r2SCAN run on TlTaO3 in R3m finished: theoretical density = 9.53 g/cm3, atomisation energy per atom = 6.19 eV atom⁻¹
r2SCAN+rVV10 run on CaIBr in P21/c finished: theoretical density = 4.23 g/cm3, energy above the lowest-energy combination of other phases = 32 meV atom⁻¹, atomisation energy per atom = 3.76 eV atom⁻¹
r2SCAN run on LiAlCrVO7 in C2 finished: theoretical density = 3.36 g/cm3, atomisation energy per atom = 5.50 eV atom⁻¹
r2SCAN run on LiMgNbRu in F-43m finished: theoretical density = 6.08 g/cm3, atomisation energy per atom = 4.02 eV atom⁻¹, DOS at the Fermi level = 0.763 per eV per atom
r2SCAN+U run on Li2NiMnO4 in P2/m finished: theoretical density = 4.62 g/cm3, energy above the lowest-energy combination of other phases = 37 meV atom⁻¹
r2SCAN run on KAg2SbS4 in I-42m finished: theoretical density = 4.13 g/cm3, energy above the lowest-energy combination of other phases = -1 meV atom⁻¹, atomisation energy per atom = 3.11 eV atom⁻¹
r2SCAN+rVV10 run on TlCaAgTe2 in I-4m2 finished: theoretical density = 6.21 g/cm3, energy above the lowest-energy combination of other phases = 179 meV atom⁻¹, atomisation energy per atom = 3.29 eV atom⁻¹
r2SCAN run on Hf2MnIr in P4/mmm finished: theoretical density = 15.20 g/cm3, atomisation energy per atom = 6.35 eV atom⁻¹, DOS at the Fermi level = 0.28 per eV per atom